Computed values

crystal, symmetry, functional, result
NaLi2Al3(N3)3N3, Pmn21, r²SCAN+rVV10, volume of the unit cell (Z = 2) 391.7 Å³
Sc3YIn2Ga3Sb9, P31m, PBEsol, cell volume V 458.8 Å³; number of atoms in the cell 18
La3FeAl2O9, P4/mmm, PBEsol, cell volume 162.1 Å³; number of atoms in the cell 15
TiAg2, P6/mmm, MACE-MPA-0 (machine-learned potential), volume of the unit cell 52.43 Å³; number of atoms in the cell 3; volume per atom 17.48 Å³
Li2GeSe3, Imm2, r2SCAN, unit cell volume (12 atoms) 283.0 Å³
CdZn3O4, P-4m2, MACE-MPA-0 (machine-learned potential), unit cell volume 107.6 Å³; number of atoms in the cell 8
CdIn2Se4, I-42m, PET-OMAD-S+D3(BJ) (machine-learned potential), unit-cell volume 371.5 Å³; number of atoms in the cell 14
matlockite PbFCl, -, LDA, unit cell volume 113.9 Å³; number of formula units Z 2
α-AgGaO2, -, HSE06, conventional cell volume (hexagonal axes) 144.4 Å³; number of atoms in the cell 12; volume per atom 12.03 Å³
InGeTe3, P-31m, rev-vdW-DF2, unit cell volume (Z = 2) 319.2 Å³; volume per atom 31.92 Å³
tetragonal SrSnO3, I4/mcm, rigid-ion Morse (force field), conventional cell volume (Z = 4) 267.6 Å³
TeO3, Pnma, r2SCAN, volume of the conventional unit cell (16 atoms) 188.8 Å³; volume per atom 11.80 Å³
Si2N2O, Cmc21, PBE, unit cell volume (20 atoms) 243.7 Å³
Cr4SnS8, F-43m, PBEsol, unit cell volume (52 atoms) 997.6 Å³
Ga2AlSb3, P3m1, PET-OMAD-S (machine-learned potential), conventional cell volume (Z = 2) 344.4 Å³
GeSi3C3Sn, P3m1, r²SCAN+rVV10, unit cell volume 111.8 Å³; number of formula units Z 1